First-principles data

Zr$_6$SbN (R$\bar{3}$, No. 148) by r²SCAN → ħω_p (intraband, unscreened) 2.07 eV, smallest eigenvalue of the unscreened plasma frequency tensor 1.88 eV, position of the lowest plasmon resonance 15.75 eV, solar absorptance α$_s$ (opaque) 44 %, fraction of daylight transmitted by a 10-nm-thick film 21 %, spectral width of the hyperbolic regime 0.00 eV
Pd2CuSi4 (R-3m) by r²SCAN → ħω_p (intraband, unscreened) 6.36 eV, smallest eigenvalue of the unscreened plasma frequency tensor 5.47 eV, position of the lowest plasmon resonance 18.48 eV, plasmonic quality factor −ε$_1$/ε$_2$ at 633 nm 0.19, solar absorptance α$_s$ (opaque) 35 %, fraction of daylight transmitted by a 10-nm-thick film 27 %
Pt2Cu2P (Ccc2) by r²SCAN → ħω_p (intraband, unscreened) 3.35 eV, smallest eigenvalue of the unscreened plasma frequency tensor 2.95 eV, position of the lowest plasmon resonance 16.55 eV, solar absorptance α$_s$ (opaque) 49 %, fraction of daylight transmitted by a 10-nm-thick film 24 %, spectral width of the hyperbolic regime 0.00 eV
AgK$_2$ (P6/mmm, No. 191) by r²SCAN → ħω_p (intraband, unscreened) 3.57 eV, smallest eigenvalue of the unscreened plasma frequency tensor 3.48 eV, plasmonic quality factor −ε$_1$/ε$_2$ at 633 nm 0.52, solar absorptance α$_s$ (opaque) 44 %
Cu$_{12}$Ca (I4/mmm, No. 139) by r²SCAN → ħω_p (intraband, unscreened) 6.09 eV, smallest eigenvalue of the unscreened plasma frequency tensor 5.21 eV, position of the lowest plasmon resonance 7.70 eV, plasmonic quality factor −ε$_1$/ε$_2$ at 633 nm 1.0, solar absorptance α$_s$ (opaque) 25 %, fraction of daylight transmitted by a 10-nm-thick film 35 %
InZn$_2$Ni (Cmcm, No. 63) by r²SCAN → ħω_p (intraband, unscreened) 5.89 eV, smallest eigenvalue of the unscreened plasma frequency tensor 4.67 eV, position of the lowest plasmon resonance 12.71 eV, plasmonic quality factor −ε$_1$/ε$_2$ at 633 nm 0.28, solar absorptance α$_s$ (opaque) 32 %, fraction of daylight transmitted by a 10-nm-thick film 17 %
Ga$_2$Ni$_7$Sc$_3$ (R$\bar{3}$m, No. 166) by r²SCAN → ħω_p (intraband, unscreened) 3.37 eV, smallest eigenvalue of the unscreened plasma frequency tensor 2.65 eV, position of the lowest plasmon resonance 13.49 eV, plasmonic quality factor −ε$_1$/ε$_2$ at 633 nm 0.45, solar absorptance α$_s$ (opaque) 37 %, fraction of daylight transmitted by a 10-nm-thick film 27 %
AlZrRu$_2$ (P4/mmm, No. 123) by r²SCAN → ħω_p (intraband, unscreened) 5.21 eV, smallest eigenvalue of the unscreened plasma frequency tensor 5.10 eV, position of the lowest plasmon resonance 20.62 eV, solar absorptance α$_s$ (opaque) 48 %, fraction of daylight transmitted by a 10-nm-thick film 23 %, spectral width of the hyperbolic regime 0.00 eV
Zn$_6$RhMgSr$_2$ (R$\bar{3}$m, No. 166) by r²SCAN → ħω_p (intraband, unscreened) 2.72 eV, smallest eigenvalue of the unscreened plasma frequency tensor 2.15 eV, position of the lowest plasmon resonance 11.23 eV, plasmonic quality factor −ε$_1$/ε$_2$ at 633 nm 1.2, solar absorptance α$_s$ (opaque) 31 %, fraction of daylight transmitted by a 10-nm-thick film 43 %
La2Pt3Ga4Sn (P-4m2) by r²SCAN → ħω_p (intraband, unscreened) 4.30 eV, smallest eigenvalue of the unscreened plasma frequency tensor 2.44 eV, position of the lowest plasmon resonance 13.77 eV, plasmonic quality factor −ε$_1$/ε$_2$ at 633 nm 0.18, solar absorptance α$_s$ (opaque) 41 %, fraction of daylight transmitted by a 10-nm-thick film 28 %
SnCu$_5$ (F$\bar{4}$3m, No. 216) by r²SCAN → ħω_p (intraband, unscreened) 6.97 eV, position of the lowest plasmon resonance 14.89 eV, plasmonic quality factor −ε$_1$/ε$_2$ at 633 nm 0.74, solar absorptance α$_s$ (opaque) 28 %, fraction of daylight transmitted by a 10-nm-thick film 24 %, interband ε$_2$ averaged over 800–2500 nm 28
Al$_3$Ir$_2$Ca (Cmcm, No. 63) by r²SCAN → ħω_p (intraband, unscreened) 3.68 eV, smallest eigenvalue of the unscreened plasma frequency tensor 3.51 eV, position of the lowest plasmon resonance 16.59 eV, plasmonic quality factor −ε$_1$/ε$_2$ at 633 nm 0.63, solar absorptance α$_s$ (opaque) 40 %, fraction of daylight transmitted by a 10-nm-thick film 45 %